Computed values

HoBi$_2$O$_4$Cl [P4/mmm, No. 123] | r2SCAN | mean longitudinal polar phonon 48 meV
trivanadium heptoxide [I4/mmm, No. 139] | r2SCAN (remark: the magnetic order is undecided) | net moment 0.10 μB per atom
K$_2$NaI$_3$ [Immm, No. 71], neutral potassium vacancy (V$_{\mathrm{K}}$), 30-atom cell | r2SCAN | mean outward shift of the defect site's first shell of neighbours 0.043 Å | largest shift of a host atom 0.155 Å
VW$_7$ [R$\bar{3}$m, No. 166] | r2SCAN | reflectance (450 nm) 51 % | reflectance (550 nm) 54 % | reflectance (633 nm) 59 % | reflectance (650 nm) 59 %